| Compound | Space group | Theory | Result |
|---|---|---|---|
| CaHg<sub>3</sub> | P6<sub>3</sub>/mmc | r²SCAN+rVV10 | cell volume (8 atoms) 190.5 Å³ |
| CGa<sub>2</sub>O | P3m1 | LDA | cell volume 47.92 Å³; number of formula units Z 1 |